| compound | space group | case | theory | result |
|---|---|---|---|---|
| orthorhombic potassium metaniobate | - | +0.8% biaxial strain in the (010) plane | r2SCAN+D3(BJ)-ATM | E(ε) − E(0) 1.737 meV atom⁻¹; average in-plane normal stress (+ tensile, − compressive) 2.674 GPa |
| Sc3Cu4 | I4/mmm, tetragonal | -0.8% biaxial strain in the (001) plane | SevenNet-0 (machine-learned potential) | E(ε) − E(0) 0.469 meV atom⁻¹; average in-plane normal stress (+ tensile, − compressive) -0.586 GPa |
| ordered Sc0.5In0.5N | R3m, rhombohedral | -0.75% uniaxial strain along [0001] | DFT (PBEsol) | E(ε) − E(0) 0.517 meV atom⁻¹; uniaxial tensile stress (negative in compression) -1.341 GPa |
| AlB2N3 | P-4m2, tetragonal | +1.5% biaxial strain in the (001) plane | r2SCAN meta-GGA | E(ε) − E(0) 6.091 meV atom⁻¹; average in-plane normal stress (+ tensile, − compressive) 9.252 GPa |
| aluminum orthoniobate (AlNbO4) | Pnc2, orthorhombic | +2.4% uniaxial strain along [100] | vdW-DF-cx | E(ε) − E(0) 5.305 meV atom⁻¹; uniaxial tensile stress (negative in compression) 7.276 GPa |
| TaNiGa | F-43m, cubic | +2% biaxial strain in the (001) plane | TPSS | E(ε) − E(0) 11.43 meV atom⁻¹; average in-plane normal stress (+ tensile, − compressive) 6.008 GPa |
| ordered Sn0.5Ge2.5N4 | F-43m, cubic | -1.6% biaxial strain in the (001) plane | DFT (PBEsol) | E(ε) − E(0) 5.774 meV atom⁻¹; average in-plane normal stress (+ tensile, − compressive) -5.598 GPa |
| B8 aluminium arsenide | - | +2% biaxial strain in the (0001) plane | CHGNet 0.3.0 (machine-learned potential) | E(ε) − E(0) 2.278 meV atom⁻¹; average in-plane normal stress (+ tensile, − compressive) 0.706 GPa |
| MoAlB4 | P6/mmm, hexagonal | -1.6% uniaxial strain along [1-100] | PET-OMat-S (machine-learned potential) | E(ε) − E(0) 3.885 meV atom⁻¹; uniaxial tensile stress (negative in compression) -9.426 GPa |
| In3GaSe2S2 | R3m, rhombohedral | +2% biaxial strain in the (0001) plane, other dimensions held | PET-OMat-S+D3(BJ) (machine-learned potential) | E(ε) − E(0) 6.220 meV atom⁻¹; average in-plane normal stress (+ tensile, − compressive) 1.844 GPa |
| Sc6SiGeC2 | Fm-3m, cubic | -0.8% biaxial strain in the (001) plane | SevenNet-0 (machine-learned potential) | E(ε) − E(0) 1.431 meV atom⁻¹; average in-plane normal stress (+ tensile, − compressive) -1.714 GPa |
| Pb2CdSnSe2S2 | Pm, monoclinic | +1.6% biaxial strain in the (100) plane, other dimensions held | MACE-MPA-0 (machine-learned potential) | E(ε) − E(0) 2.017 meV atom⁻¹; average in-plane normal stress (+ tensile, − compressive) 0.586 GPa |
| RbTlPdF3Br | Pm, monoclinic | -1% biaxial strain in the (001) plane | DFT (PBEsol) | E(ε) − E(0) 0.619 meV atom⁻¹; average in-plane normal stress (+ tensile, − compressive) -0.445 GPa |
| tripotassium orthovanadate (K3VO4) | I-42m, tetragonal | +1% biaxial strain in the (001) plane | PET-OMat-S (machine-learned potential) | E(ε) − E(0) 0.443 meV atom⁻¹; average in-plane normal stress (+ tensile, − compressive) 0.333 GPa |
| Ti3Al | P63/mmc | +0.5% biaxial strain in the (11-20) plane | EAM (force field) | E(ε) − E(0) 0.589 meV atom⁻¹; average in-plane normal stress (+ tensile, − compressive) 1.097 GPa |